First-principles data

According to r2SCAN, trigonal ScHf2N [No. 156] has a formation energy per atom of -1.1 eV/atom.
According to PBEsol, cubic Pd2CuAl [No. 225] has a formation energy per atom of -0.6 eV/atom.